Formula  Symmetry  Functional  Result
PtBa₈S₃I₄  R3̄m  r²SCAN+rVV10  mean Bader charge (Ba) 1.29 e; mean Bader charge (Pt) -2.11 e; mean Bader charge (S) -1.55 e; mean Bader charge (I) -0.88 e
β-neptunium tribromide  -  r²SCAN+rVV10  mean Bader charge (Np) 1.97 e; mean Bader charge (Br) -0.66 e